According to PBEsol+DMFT, Ti3WFe2 [P4/mmm] has a Sommerfeld coefficient of 10.698 mJ/(mol K²).

At the PBEsol+DMFT level, orthorhombic La$_2$Ni$_2$Zn [#71] shows a Sommerfeld coefficient of 9.290 mJ/(mol K²).

At the PBEsol+DMFT level, RhAuCu4 [Pmmm] shows a Sommerfeld coefficient of 13.590 mJ/(mol K²).

At the PBEsol+DMFT level, trigonal NiAl$_5$ [#164] shows a Sommerfeld coefficient of 6.348 mJ/(mol K²).